{"formula": "Sr2BiO2", "sg": "#139", "xc": "r²SCAN", "lowest zone-centre optic mode frequency (negative when imaginary) [cm-1]": 23.82}